DFT-PBEsol run on CaAuSb (F4̄3m) finished: bulk modulus = 66 GPa
SevenNet-0 (machine-learned potential) run on MoRu2Al (P4/mmm) finished: bulk modulus = 264 GPa
MACE-MPA-0 (machine-learned potential) run on BeCdSSe (P3m1) finished: bulk modulus = 58 GPa
r²SCAN+rVV10 run on TiNiSi-type LaPtSn (Pnma) finished: bulk modulus = 104 GPa